ThGa<sub>2</sub> [P6/mmm], electron carriers / r²SCAN with spin–orbit coupling (remark: The undoped crystal's own electrons and holes change the coefficient by 10 μV/K or more up to 10²¹ per cm³ at 300 K, up to 10²¹ at 600 K and up to 10²¹ at 900 K, and the second set's often at heavier doping and lower temperature too. Those values hang on the overlap, and on giving electrons and holes the same relaxation time. r2SCAN can close a real gap) / thermopower S with 1e+18 carriers/cm³ at 300 K: -37 μV/K / thermopower S with 1e+19 carriers/cm³ at 300 K: -37 μV/K / thermopower S with 1e+20 carriers/cm³ at 300 K: -36 μV/K / thermopower S with 1e+21 carriers/cm³ at 300 K: -28 μV/K
Ca4Cu3Zn2P5 [P63/mmc], electrons / r²SCAN with spin–orbit coupling (remark: The undoped crystal's own electrons and holes change the coefficient by 10 μV/K or more up to 10¹⁹ per cm³ at 300 K, up to 10²⁰ at 600 K and up to 10²⁰ at 900 K, and the second set's often at heavier doping and lower temperature too. Those values, of which some even have their sign reversed, hang on the gap, and on giving electrons and holes the same relaxation time. r2SCAN usually makes a gap too narrow. HSE06 gives these bands a gap of 0.59 eV) / thermopower S with 1e+18 carriers/cm³ at 300 K: 80 μV/K / thermopower S with 1e+19 carriers/cm³ at 300 K: -142 μV/K / thermopower S with 1e+20 carriers/cm³ at 300 K: -181 μV/K / thermopower S with 1e+21 carriers/cm³ at 300 K: -62 μV/K
Li<sub>4</sub>MoO<sub>5</sub> [P-1], electron carriers / r²SCAN with spin–orbit coupling / thermopower S with 1e+18 carriers/cm³ at 300 K: -730 μV/K / thermopower S with 1e+19 carriers/cm³ at 300 K: -532 μV/K / thermopower S with 1e+20 carriers/cm³ at 300 K: -334 μV/K / thermopower S with 1e+21 carriers/cm³ at 300 K: -145 μV/K
orthorhombic-I ZrO2 [Pbca], holes / HSE06 with spin–orbit coupling / thermopower S with 1e+18 carriers/cm³ at 300 K: 679 μV/K / thermopower S with 1e+19 carriers/cm³ at 300 K: 481 μV/K / thermopower S with 1e+20 carriers/cm³ at 300 K: 285 μV/K / thermopower S with 1e+21 carriers/cm³ at 300 K: 98 μV/K
LiYSe<sub>2</sub> [R-3m], holes / r²SCAN with spin–orbit coupling / thermopower S with 1e+18 carriers/cm³ at 300 K: 516 μV/K / thermopower S with 1e+19 carriers/cm³ at 300 K: 320 μV/K / thermopower S with 1e+20 carriers/cm³ at 300 K: 144 μV/K / thermopower S with 1e+21 carriers/cm³ at 300 K: 43 μV/K
NbO<sub>2</sub>F (niobium dioxide fluoride) [Ima2], holes / HSE06 with spin–orbit coupling / thermopower S with 1e+18 carriers/cm³ at 300 K: 733 μV/K / thermopower S with 1e+19 carriers/cm³ at 300 K: 535 μV/K / thermopower S with 1e+20 carriers/cm³ at 300 K: 337 μV/K / thermopower S with 1e+21 carriers/cm³ at 300 K: 145 μV/K
Cu3NbTe3S [R3m], electrons / r²SCAN with spin–orbit coupling (remark: The undoped crystal's own electrons and holes change the coefficient by 10 μV/K or more up to 10¹⁸ per cm³ at 900 K, and the second set's often at heavier doping and lower temperature too. Those values hang on the gap, and on giving electrons and holes the same relaxation time. r2SCAN usually makes a gap too narrow. HSE06 gives these bands a gap of 1.39 eV) / thermopower S with 1e+18 carriers/cm³ at 300 K: -605 μV/K / thermopower S with 1e+19 carriers/cm³ at 300 K: -407 μV/K / thermopower S with 1e+20 carriers/cm³ at 300 K: -216 μV/K / thermopower S with 1e+21 carriers/cm³ at 300 K: -67 μV/K
TlSbF<sub>6</sub> (thallium(I) hexafluoroantimonate) [R-3m], electron carriers / HSE06 with spin–orbit coupling / thermopower S with 1e+18 carriers/cm³ at 300 K: -572 μV/K / thermopower S with 1e+19 carriers/cm³ at 300 K: -375 μV/K / thermopower S with 1e+20 carriers/cm³ at 300 K: -187 μV/K / thermopower S with 1e+21 carriers/cm³ at 300 K: -57 μV/K